Calculated properties

monoclinic Cu4Ga3FeS8 (C2, #5) | DFT (PBEsol) (remark: doubtful: it relaxed to a cell whose proportions differ from the given one's by over 8%) | cell volume (32 atoms): 587.4 Å³
monoclinic Fr3RhCl6 (C2/m, #12) | r2SCAN+rVV10 | unit-cell volume (20 atoms): 683.0 Å³
tetragonal BaCa2Mg (P4mm, #99) | r2SCAN meta-GGA | unit cell volume (Z = 1): 170.5 Å³
triclinic Rb3AsTe3 (P-1, #2) | r2SCAN+rVV10 | cell volume: 569.4 Å³ | number of atoms in the cell: 14 | volume per atom: 40.67 Å³
cubic zinc sulfide | PET-OMAD-S+D3(BJ) (machine-learned potential) | unit-cell volume: 149.4 Å³ | number of atoms in the cell: 8 | volume per atom: 18.68 Å³
tetragonal Ta8Nb2MoW (I4/mmm, #139) | DFT (PBEsol) | conventional cell volume (24 atoms): 413.5 Å³
tetragonal Sr2MnFeO6 (P4/mmm, #123) | PET-OMat-S (machine-learned potential) | volume of the conventional unit cell (Z = 1): 118.5 Å³ | volume per atom: 11.85 Å³
HfMn6Sn6 (P6/mmm) | DFT (PBE) | unit-cell volume: 225.7 Å³ | number of atoms in the cell: 13
orthorhombic W2Ru3Al3 (Amm2, #38) | PET-OMAD-S (machine-learned potential) | conventional cell volume (16 atoms): 227.8 Å³
tetragonal MnCo2Pd9 (P4/mmm, #123) | DFT (PBEsol) | unit-cell volume: 167.1 Å³ | number of formula units Z: 1
trigonal TaNbSi2C4 (P3m1, #156) | PET-OMAD-S (machine-learned potential) | volume of the conventional unit cell: 97.73 Å³ | number of formula units Z: 1
Sn4S5Se3 (Cm) | PBE+D3(BJ) | unit cell volume: 568.3 Å³ | number of atoms in the cell: 24
trigonal Li2VHO2 (P-3m1, #164) | r2SCAN meta-GGA | unit cell volume (Z = 1): 51.78 Å³
tetragonal VAgAl2 (P4/mmm, #123) | r2SCAN+D3(BJ)-ATM | unit cell volume (4 atoms): 59.87 Å³ | volume per atom: 14.97 Å³
CoIr3Ga4 (I4/mmm) | r2SCAN meta-GGA | volume of the unit cell (Z = 2): 215.5 Å³ | volume per atom: 13.47 Å³
trigonal HfWTaC3 (P3m1, #156) | DFT (PBEsol) | conventional cell volume: 66.34 Å³ | number of formula units Z: 1 | volume per atom: 11.06 Å³
orthorhombic PbCu5O6 (Imma, #74) | r2SCAN meta-GGA | volume of the unit cell (Z = 4): 558.7 Å³
chalcopyrite cadmium tin arsenide (I-42d, #122) | DFT (PBEsol) | cell volume (16 atoms): 448.3 Å³
tetragonal Re2Be (I4/mcm, #140) | r2SCAN meta-GGA | unit cell volume (Z = 4): 144.5 Å³
Sn3O4 (P21/c) | rVV10 | volume of the conventional unit cell (Z = 2): 241.1 Å³
Hf3FeCo2Pt6 (C2/m) | DFT (PBEsol) (remark: doubtful: it relaxed to a cell whose proportions differ from the given one's by over 8%) | volume of the unit cell: 355.3 Å³ | number of formula units Z: 2 | volume per atom: 14.80 Å³
tetragonal Cu2Ag4ZnO8 (I4/mmm, #139) | MACE-MPA-0 (machine-learned potential) | unit cell volume (30 atoms): 446.9 Å³
K2ZrSnTe4 (C2/c) | r2SCAN+rVV10 | unit cell volume: 1207 Å³ | number of formula units Z: 4 | volume per atom: 37.71 Å³
CsAuC2 (P4/mmm) | B3LYP+SOC | volume of the conventional unit cell (4 atoms): 127.9 Å³